Computed values

Calculations on tetragonal barium indium fluoride (Ba3In2F12) in P4/mbm with GW (G0W0 from r2SCAN) yield a theoretical lowest direct bandgap of 8.90 eV, a quasiparticle renormalization factor Z at the VBM of 0.79, a quasi-particle pole strength at the conduction band bottom of 0.87, a theoretical Eg (with SOC) of 8.89 eV and a theoretical direct gap Eg,dir with spin-orbit coupling included of 8.89 eV. With DFT-r2SCAN, we obtain for monoclinic Cd3O2S in Cc a theoretical lowest direct bandgap of 0.42 eV. With DFT-HSE06, we obtain for olivine iron thiogermanate a theoretical lowest direct bandgap of 2.09 eV. In the lab, Fe2GeS4 (Pnma) shows a band gap of 1.36 eV (direct). With DFT-HSE06, we obtain for C10H6ClNO in P21/c a theoretical lowest direct bandgap of 3.33 eV and a theoretical Eg (with SOC) of 3.30 eV.